{"formula": "cubic ScB12", "xc": "LAK", "volume of the conventional unit cell (52 atoms) [Å³]": 408.0}
{"formula": "Ag4Si", "sg": "Im-3m, no. 229", "xc": "LDA", "volume of the conventional unit cell [Å³]": 185.9, "number of formula units Z": 2}